Simulation summary

GdC2 (I4/mmm) was studied in rVV10, where its spin moment of Gd equals 6.81 μB.